Calculations on HgIn₂O₄ [Fd-3m] (carriers: holes) with HSE06 with spin-orbit coupling where it matters, averaged at 300 K, over all directions yield a mean hole mass in HSE06 of 4.57 mₑ.